La3Pt4Cu4 (space group Immm), (121) surface / r2SCAN meta-GGA (remark: on (121), nearest to Cu and Pt) / r2SCAN dissociative adsorption energy of CH4 (adjacent fragments) 0.24 eV